First-principles data

Within r²SCAN+rVV10, AuSe4Te (space group C2/m) (remark: elastically unstable) is found to have a 11 component of the elastic stiffness tensor in Voigt notation of 20.5 GPa, a 12 component of the elastic stiffness tensor in Voigt notation of 4.2 GPa, a 13 component of the elastic stiffness tensor in Voigt notation of 8.5 GPa, a 22 component of the elastic stiffness tensor in Voigt notation of 95.6 GPa, a 23 component of the elastic stiffness tensor in Voigt notation of 33.6 GPa and a 33 component of the elastic stiffness tensor in Voigt notation of 35.9 GPa.